1. orthorhombic AlMn4Zr5 (space group Pmmm, #47): r²SCAN largest spin moment within a sphere 3.71 μB
2. orthorhombic CoTl3Br6 (space group Cmc21, #36): r2SCAN+U+rVV10 resistivity times mean free path along worst axis 133 ×10⁻¹⁶ Ω m², spin polarisation of current 38 %
3. AgAlO2 (space group Pna21), holes: r2SCAN+SOC (remark: The undoped crystal's own electrons and holes change the coefficient by 10 μV/K or more up to 10¹⁸ per cm³ at 900 K, and the second set's often at heavier doping and lower temperature too. Those values hang on the gap, and on giving electrons and holes the same relaxation time. r2SCAN usually makes a gap too narrow. HSE06 gives these bands a gap of 2.35 eV) Seebeck coefficient at 300 K (doping 1e+18 per cm³) 708 μV/K, Seebeck coefficient at 300 K (doping 1e+19 per cm³) 510 μV/K, Seebeck coefficient at 300 K (doping 1e+20 per cm³) 317 μV/K, Seebeck coefficient at 300 K (doping 1e+21 per cm³) 151 μV/K
4. orthorhombic C5H9DyN2O8 (space group C2221, #20): r2SCAN+rVV10 and r2SCAN strongest Raman line 79 cm-1, mean electronic permittivity 2.49
5. monoclinic VAsO2 (space group C2/m, #12): r2SCAN+U states at the Fermi level 0.24 per eV per atom
6. tetragonal LiNaSO4 (space group I-4, #82): HSE06 (remark: without LO-TO splitting) highest zone-center phonon frequency 1143 cm⁻¹
7. orthorhombic AuY4Te3 (space group Cmmm, #65): r2SCAN+rVV10 bulk modulus 63 GPa
8. triclinic C8H4Cl12CuN6 (space group P-1, #2): r2SCAN+rVV10 nearest neighbours (N–H) 1.02 Å, nearest neighbours (C–N) 1.30 Å, nearest neighbours (C–C) 1.55 Å, nearest neighbours (C–Cl) 1.77 Å, nearest neighbours (Cu–N) 1.93 Å
9. ScAuGe (space group P63mc), +0.5% uniaxial strain along [11-20]: GGA-PBEsol (remark: doubtful) electron-phonon coupling constant λ 0.257, electrons' mean free path at 300 K 49.71 nm
10. triclinic HgAg5Cl12 (space group P-1, #2): HSE06 calculated band gap 1.45 eV
11. FrCeCdTe3 (space group Cmcm): r2SCAN+rVV10 shifted to the HSE06 gap calculated onset above band gap 0.89 eV, onset of direct absorption at 10 per μm 3.79 eV, direct absorption at 589 nm 0.00 per μm, efficiency of an ideal solar cell 0.5 μm thick by direct absorption 2.9 %
12. tetragonal BiCa4As2 (space group I-42d, #122): r2SCAN+rVV10 shear modulus 18.3 GPa, Young's modulus 48.3 GPa, Poisson ratio 0.32, density 4.53 g/cm³, hydrostatic bulk modulus 45.0 GPa, universal anisotropy index 1.7
13. orthorhombic CuPtPd14 (space group Amm2, #38): r²SCAN nearest neighbours (Pd–Cu) 2.73 Å, nearest neighbours (Pd–Pd) 2.73 Å, nearest neighbours (Pd–Pt) 2.74 Å
14. hexagonal SnLu4C2P (space group P-6m2, #187): PET-OMat-S (machine-learned potential) (remark: without LO-TO splitting) highest zone-center phonon frequency 495 cm⁻¹
15. triclinic LaNaS2O8 (space group P-1, #2), europium-on-lanthanum substitution, site fraction 1/4: r²SCAN substitution energy 2.04 eV
16. orthorhombic HfBaF6 (space group Cmme, #67): r²SCAN volume 14.8 Å³ per atom